AlGa$_3$ (P4$_2$/mnm) by DFT (r2SCAN) -> cell volume V 327.5 Å³, number of formula units Z 4
SnGaTi$_4$ (P$\bar{6}$m2) by PET-OMAD-S (machine-learned potential) -> unit-cell volume 100.4 Å³, number of atoms in the cell 6
4H-GeC (P63mc) by PET-OMAD-S (machine-learned potential) -> unit cell volume 95.12 Å³, number of atoms in the cell 8, volume per atom 11.89 Å³
RuPtZnAl (F-43m) by MACE-MPA-0 (machine-learned potential) -> unit-cell volume (Z = 4) 222.3 Å³
RhNiFeNb (Pmmm) by DFT (r2SCAN) -> unit cell volume (Z = 1) 53.08 Å³
CuRh5Al9 (R3) by MACE-MPA-0 (machine-learned potential) -> unit cell volume (hexagonal axes, 45 atoms) 702.4 Å³
Cs$_5$F$_4$Cl (C2/m) by DFT (r2SCAN) -> unit cell volume 599.8 Å³, number of atoms in the cell 20
lead diselenide (I4/mcm) by DFT (r2SCAN) -> unit-cell volume (12 atoms) 327.3 Å³, volume per atom 27.28 Å³